compound	system	functional	remark	formation energy with Fermi level at valence band top (charge +4) [eV]	formation energy with Fermi level at valence band top (charge +3) [eV]	formation energy with Fermi level at valence band top (charge +2) [eV]	formation energy with Fermi level at valence band top (charge 0) [eV]	formation energy with Fermi level at valence band top (charge -1) [eV]
rhombohedral dysprosium oxyfluoride	C dopant on an O site, at the chemical potential limit most favorable to the defect	r²SCAN with HSE06 band edges	further charges may be stable	-7.70	-4.87	-2.42	4.02	7.54